First-principles data

formula; space group; method; result
W2Ga2Al7; C2/m, monoclinic; DFT (PBEsol); volume of the unit cell (Z = 2) 350.5 Å³
Ni3Cu2Be5Ga2; I4mm, tetragonal; r2SCAN meta-GGA; volume of the unit cell (24 atoms) 247.0 Å³
ZrAl2Ga; I4/mmm, tetragonal; r2SCAN+D3(BJ)-ATM; "volume of the unit cell (8 atoms) 138.0 Å³; volume per atom 17.25 Å³"
NiAuSn2; Pmmn, orthorhombic; r2SCAN meta-GGA; "volume of the unit cell (Z = 2) 159.8 Å³; volume per atom 19.98 Å³"
ordered AlP0.4As0.6; Cm, monoclinic; DFT (PBEsol); volume of the unit cell (20 atoms) 438.9 Å³
Ac2NiTcO6; P2/c; r2SCAN+U; volume of the unit cell (40 atoms) 524.4 Å³
Ag2HgGeTe4; I-42m, tetragonal; PET-OMat-S (machine-learned potential); "volume of the unit cell 533.0 Å³; number of atoms in the cell 16"
PdCuBe4; F-43m, cubic; r2SCAN meta-GGA; "volume of the unit cell (24 atoms) 225.1 Å³; volume per atom 9.380 Å³"